r²SCAN+rVV10 gives CsHf4N5 (space group P63/mmc) a unit cell volume (20 atoms) of 275.0 Å³.

r2SCAN gives ScPd4In3 (space group I4/mmm) a unit cell volume (Z = 2) of 278.9 Å³ and a volume per atom of 17.43 Å³.

PET-OMAD-S (machine-learned potential) predicts that Ti4FeRe3 (space group Im-3m) has a cell volume V (16 atoms) of 227.0 Å³.

r2SCAN gives Nb5Fe4Au (space group P4/mmm) (remark: doubtful) a unit cell volume (Z = 1) of 152.3 Å³.

r2SCAN gives Li3Mg2Ir (space group R-3m) a unit cell volume (hexagonal axes) of 283.7 Å³ and a number of atoms in the cell of 18.

PET-MAD-S 1.6 (machine-learned potential) predicts that Ga5N3PAs (space group R3m) has a unit cell volume (hexagonal axes, Z = 3) of 448.4 Å³.

MACE-MPA-0 (machine-learned potential) gives Hf3TiIr4 (space group Imm2) a unit cell volume of 270.3 Å³ and a number of atoms in the cell of 16.

r2SCAN gives CaRuIrP2 (space group P3221) a unit cell volume (15 atoms) of 264.3 Å³.